Crystal	Space group	Theory	Result
RbGeF5	P4/mmm	r2SCAN + spin-orbit coupling	valence-band spin splitting Δ_v 0.00 meV; VB spin-splitting coefficient α 0.00 eV Å; conduction-band spin splitting 0.00 meV; spin-splitting strength α in the conduction band 0.00 eV Å
In2HfI6	R-3	r2SCAN + spin-orbit coupling	valence-band spin splitting Δ_v 0.00 meV; VB spin-splitting coefficient α 0.00 eV Å; Δ_SO (conduction band) 0.26 eV; conduction-band spin splitting 0.00 meV; spin-splitting strength α in the conduction band 0.00 eV Å
Li2PbHfF8	I-4	r2SCAN + spin-orbit coupling	valence-band spin splitting Δ_v 2 meV; conduction-band spin splitting 85 meV
Sn3O2F2	Pnma	r2SCAN + spin-orbit coupling	valence-band spin splitting Δ_v 0.00 meV; VB spin-splitting coefficient α 0.00 eV Å; conduction-band spin splitting 0.00 meV; spin-splitting strength α in the conduction band 0.00 eV Å